| formula | method | plasma frequency ωp [eV] | rms Fermi velocity ⟨v_F²⟩^(1/2) [×10⁵ m/s] | ρ0 × λ [×10⁻¹⁶ Ω m²] | plasma frequency along the direction where it is lowest [eV] | ħω_p (max) [eV] | resistivity × MFP along the best axis [×10⁻¹⁶ Ω m²] |
|---|---|---|---|---|---|---|---|
| C14 Os2Sc | DFT-r2SCAN | 4.05 | 3.49 | 11.0 | 3.12 | 5.46 | 6.22 |